Simulation summary

We ran DFT (LDA) on CaTiO2Te in P4/mmm, #123 and found that its unit cell volume (Z = 1) is 85.19 Å³ and its volume per atom is 17.04 Å³.
When MgCdSc3Ag in I4/mmm, #139 is calculated with DFT-PBEsol, the unit cell volume (Z = 4) is 500.5 Å³ and the volume per atom is 20.85 Å³.